Simulation summary

crystal; space group; theory; result
Lu2ZnSe4; P-3m1; r²SCAN+rVV10; unit cell volume (Z = 2) 356.0 Å³
SiSn; P-6m2; SCAN; "volume of the unit cell (4 atoms) 107.8 Å³; volume per atom 26.95 Å³"